DFT results

Task: estimate the r2SCAN result for orthorhombic Hg$_{3}$Zn$_{2}$Se$_{2}$Te$_{3}$ in Imm2.
Answer: unit-cell volume (20 atoms) 601.1 Å³ and volume per atom 30.05 Å³

Q: What does PBE give for MgPt4Al4 in P4/m?
A: The unit-cell volume is 152.5 Å³, the number of atoms in the cell is 9 and the volume per atom is 16.94 Å³.

Task: estimate the r²SCAN+D3(BJ) result for rhombohedral PbSnI$_{6}$ in R3.
Answer: unit-cell volume (hexagonal axes) 1015 Å³ and number of formula units Z 3

Q: What does optB88-vdW give for MnBi2Te4 in R-3m?
A: The unit-cell volume (hexagonal axes) is 691.1 Å³ and the number of formula units Z is 3.

Task: estimate the r2SCAN result for hexagonal Pr$_{2}$Ni$_{12}$Ge$_{7}$ in P$\bar{6}$.
Answer: unit-cell volume 291.7 Å³ and number of atoms in the cell 21

Q: What does r2SCAN give for Ca3Os4Si4 in I-43m?
A: The unit-cell volume is 412.1 Å³ and the number of atoms in the cell is 22.

Task: estimate the r2SCAN result for tetragonal Ba$_{4}$Mg$_{3}$Zn in P4/mmm.
Answer: unit-cell volume 317.5 Å³ and number of formula units Z 1

Q: What does r²SCAN+rVV10 give for Cd5OS4 in I-4m2?
A: The unit-cell volume is 456.4 Å³, the number of formula units Z is 2 and the volume per atom is 22.82 Å³.

Task: estimate the r2SCAN result for orthorhombic LuScInF$_{7}$ in Immm.
Answer: unit-cell volume 614.9 Å³ and number of atoms in the cell 40

Task: estimate the Stillinger-Weber (force field) result for trigonal Cd$_{2}$HgS$_{2}$Se in P3m1.
Answer: unit-cell volume (6 atoms) 155.1 Å³

Task: estimate the GFN1-xTB (tight binding) result for monoclinic Nb$_{6}$Cr in C2/m.
Answer: unit-cell volume 244.5 Å³ and number of atoms in the cell 14

Task: estimate the r2SCAN result for cubic Zr$_{6}$AuZn in Pm$\bar{3}$.
Answer: unit-cell volume 166.2 Å³, number of atoms in the cell 8 and volume per atom 20.78 Å³